Computed values

crystal & symmetry & method & result \\
\hline
SnZn5Y6 & Cmmm, No. 65 & r²SCAN & unit cell volume 560.4 Å³; number of formula units Z 2 \\
Ga6AgSr & P4/mmm, No. 123 & r²SCAN & unit cell volume 162.2 Å³; number of atoms in the cell 8 \\
Fe2Mg8O11 & C222, No. 21 & r²SCAN & unit cell volume (84 atoms) 814.8 Å³ \\
Ag3InGa2Se6 & C2/m & SG4 & unit cell volume (24 atoms) 483.8 Å³; volume per atom 20.16 Å³ \\